When TmCrO4 (I41/amd) is calculated with PET-OMat-S (machine-learned potential), the volume of the conventional unit cell (Z = 4) is 314.5 Å³.

We ran r2SCAN+U on Cs2Ba2V3F12 (R-3m) and found that its cell volume (hexagonal axes) is 945.1 Å³, its number of atoms in the cell is 57 and its volume per atom is 16.58 Å³.

When rhodochrosite (MnCO3) (#167) is calculated with rVV10, the unit-cell volume (hexagonal axes) is 311.1 Å³, the number of atoms in the cell is 30 and the volume per atom is 10.37 Å³.

When Rb2NaMnF6 (I4/mmm) is calculated with r2SCAN+U, the volume of the unit cell is 300.8 Å³, the number of formula units Z is 2 and the volume per atom is 15.04 Å³.

We ran r2SCAN+D3(BJ) on YTaS4 (P2/m) and found that its unit cell volume (6 atoms) is 137.6 Å³.

We ran PET-MAD-S 1.6 (machine-learned potential) on cubic Al5AgSe8 (#216) and found that its volume of the unit cell (56 atoms) is 1226 Å³.

When trigonal Bi2Se3 (#164) is calculated with r2SCAN+rVV10, the unit cell volume (Z = 1) is 148.2 Å³.

When tetragonal PdCuCo4 (#123) is calculated with DFT-PBE, the unit-cell volume (Z = 1) is 89.86 Å³ and the volume per atom is 14.98 Å³.

We ran DFT-PBE on KH (Fm-3m) and found that its unit cell volume is 184.4 Å³, its number of formula units Z is 4 and its volume per atom is 23.05 Å³.

We ran r2SCAN0 on tetragonal K2MnCl5Br (#107) and found that its unit cell volume is 472.1 Å³ and its number of formula units Z is 2.

We ran DFT-HSE06 on tetragonal VAu4 (#139) and found that its unit cell volume is 166.0 Å³ and its number of atoms in the cell is 10.

When tetragonal Na2GaAlSe4 (#121) is calculated with HSEsol, the cell volume is 357.4 Å³, the number of formula units Z is 2 and the volume per atom is 22.34 Å³.